Simulation summary

crystal & space group & functional & ω$_{p}$ [eV] & √⟨v_F²⟩ [×10⁵ m/s] & resistivity–mean free path product (ρλ) [×10⁻¹⁶ Ω m²] & lowest free-carrier plasma energy [eV] & maximum plasma frequency [eV] & resistivity–mean free path product along the best axis [×10⁻¹⁶ Ω m²] \\
\hline
Rh$_{4}$ZnZr$_{5}$ & P4/mmm & r²SCAN & 4.83 & 4.59 & 10.1 & 3.14 & 5.48 & 7.96 \\
HfInRh$_{4}$Zn$_{2}$ & P4/mmm & r²SCAN & 3.69 & 6.55 & 26.7 & 3.61 & 3.85 & 24.8 \\
Mg$_{2}$P$_{2}$Pd$_{3}$ & C2/m & r²SCAN & 3.73 & 4.82 & 18.7 & 2.95 & 4.25 & 14.1 \\
Ag$_{6}$AuZn$_{5}$ & Immm & r²SCAN & 7.89 & 12.3 & 10.1 & 7.46 & 8.60 & 8.81 \\
NaReBr6 & C2/m & r2SCAN+rVV10 & 0.93 & 1.48 & 88.9 & 0.69 & 1.27 & 52.4 \\
Ni$_{3}$SiY$_{4}$ & Pmm2 & r²SCAN & 2.89 & 3.11 & 21.0 & 1.66 & 3.46 & 16.0 \\
Ga$_{2}$TiV & P4/mmm & r²SCAN & 3.73 & 4.21 & 16.2 & 3.47 & 4.22 & 13.9 \\
Ge$_{2}$SrZn$_{2}$ & I4/mmm & r²SCAN & 3.50 & 7.55 & 32.5 & 2.87 & 3.77 & 29.5 \\
Au$_{2}$Sn$_{2}$Zn & P2$_{1}$/m & r²SCAN & 6.65 & 9.94 & 11.7 & 5.91 & 7.15 & 10.4 \\
Cu$_{8}$O$_{17}$Sr$_{8}$ & C2/m & r²SCAN & 3.38 & 5.27 & 23.6 & 0.35 & 4.42 & 14.1 \\
PtSb$_{2}$Sr$_{6}$ & P$\bar{6}$2m & r2SCAN+rVV10 & 1.26 & 2.56 & 88.8 & 0.52 & 2.05 & 34.8 \\
As$_{4}$NiPd$_{3}$Zr$_{3}$ & Pm & r²SCAN & 1.01 & 2.41 & 127 & 0.81 & 1.12 & 100 \\
La6MgAg5 & Immm & r²SCAN & 3.55 & 4.23 & 17.6 & 3.28 & 3.85 & 14.8 \\
CoScTi & P4/nmm & r²SCAN & 3.22 & 2.18 & 11.5 & 3.03 & 3.30 & 11.4 \\
Mg2CuGa3 & Pmm2 & r²SCAN & 7.38 & 11.2 & 10.9 & 5.46 & 9.82 & 7.09 \\
CaNi$_{9}$Si$_{2}$ & I4$_{1}$/amd & r²SCAN & 2.96 & 2.12 & 13.3 & 2.84 & 3.17 & 12.0 \\
Au3Ge2Bi2 & C2/m & r2SCAN+rVV10 & 4.71 & 7.48 & 17.8 & 4.16 & 5.26 & 15.3 \\
B$_{4}$Cr$_{3}$V$_{3}$ & Amm2 & r²SCAN & 3.46 & 3.27 & 14.3 & 3.45 & 3.49 & 12.4 \\
Zr5Si2Sb2 & Cmce & r²SCAN & 1.99 & 2.66 & 36.2 & 1.75 & 2.11 & 31.3 \\
BaRuSb$_{2}$ & Cmcm & r2SCAN+rVV10 & 3.63 & 4.85 & 19.0 & 2.94 & 4.20 & 15.3 \\
GaMgPdZn$_{2}$ & Cmcm & r²SCAN & 6.22 & 10.3 & 13.5 & 5.65 & 6.58 & 11.8 \\
C$_{2}$Zr$_{3}$ & C2/m & r²SCAN & 3.46 & 4.36 & 18.5 & 2.79 & 3.79 & 15.9 \\
Au$_{4}$Sn & C2/m & r²SCAN & 6.47 & 10.5 & 13.0 & 6.20 & 6.90 & 11.2 \\
Ca2RuRhGe2 & P-4m2 & r²SCAN & 2.70 & 3.30 & 23.9 & 1.83 & 3.04 & 19.9 \\